Calculated properties

- YVRu₂ (space group P4/mmm): DFT-r2SCAN V local moment 0.20 μB
- Na₄Ag₃PbF₁₂ (space group Im3̄): DFT-r2SCAN Ag local moment 0.56 μB, F local moment 0.11 μB
- nickel manganite (space group Imma): r²SCAN+U Ni local moment -1.65 μB
- MoNi8Ir2 (space group P-1): DFT-r2SCAN Mo local moment -0.06 μB, Ir local moment 0.39 μB
- Ti₂Fe₃Pt₄ (space group C2/m): DFT-r2SCAN Ti local moment -0.44 μB
- CeCo₉Ga₄ (space group I4/mcm): DFT-r2SCAN Ce local moment -0.91 μB, Ga local moment -0.05 μB
- Ti₄NbFe (space group C2/m): DFT-r2SCAN Nb local moment 0.09 μB, Fe local moment -1.07 μB
- Ce₄U₂O₁₁ (space group C2): r²SCAN+U U local moment 1.61 μB
- CsGeVCl₆ (space group P312): r²SCAN+U+rVV10 V local moment 1.78 μB
- C₂₆H₃₂Cl₂MnN₄O₂ (space group P1̄): r²SCAN+rVV10 Mn local moment 4.21 μB
- LiEuAs₂O₇ (space group P1): DFT-r2SCAN Eu local moment 5.90 μB
- Sc₄MgCo (space group F4̄3m): DFT-r2SCAN Co local moment -0.40 μB
- Ti₄CrIn₃ (space group P4/mmm): DFT-r2SCAN Cr local moment -0.87 μB
- RbFeVSe₃ (space group P2₁/m): DFT-r2SCAN Fe local moment 3.27 μB, V local moment -1.79 μB
- C₁₄H₁₅ClCuN₂O₇ (space group P1̄): r²SCAN+rVV10 Cu local moment 0.64 μB, Cl local moment 0.08 μB
- Ni₂Rh (space group C2/c): DFT-r2SCAN Rh local moment 0.89 μB